{"compound": "triclinic HfTi3Se8", "space_group": "#1", "method": "r2SCAN meta-GGA", "cell volume [Å³]": 259.7, "number of formula units Z": 1}
{"compound": "AuInNF", "space_group": "R3m", "method": "PBE+D3(BJ)", "cell volume (hexagonal axes) [Å³]": 184.5, "number of atoms in the cell": 12, "volume per atom [Å³]": 15.37}
{"compound": "tetragonal MgCdSe2", "space_group": "#115", "method": "r²SCANh", "conventional cell volume [Å³]": 109.8, "number of formula units Z": 1, "volume per atom [Å³]": 27.44}
{"compound": "rhombohedral BaCu", "space_group": "#166", "method": "r²SCAN+rVV10", "unit cell volume (hexagonal axes) [Å³]": 418.2, "number of formula units Z": 6}
{"compound": "Y5Bi2O6F9", "space_group": "Aem2", "method": "r2SCAN meta-GGA", "volume of the conventional unit cell [Å³]": 1198, "number of formula units Z": 4, "volume per atom [Å³]": 13.61}
{"compound": "Cs2NaAt3", "space_group": "P-3m1", "method": "PET-MAD-S 1.6 (machine-learned potential)", "remark": "doubtful: it relaxed to a cell whose proportions differ from the given one's by over 8%", "unit-cell volume (6 atoms) [Å³]": 322.0, "volume per atom [Å³]": 53.66}
{"compound": "cubic VCo3S4", "space_group": "#215", "method": "BEEF-vdW", "volume of the conventional unit cell (8 atoms) [Å³]": 138.6}
{"compound": "rhombohedral ZnSnBr6", "space_group": "#148", "method": "BLYP", "unit cell volume (hexagonal axes) [Å³]": 767.5, "number of atoms in the cell": 24}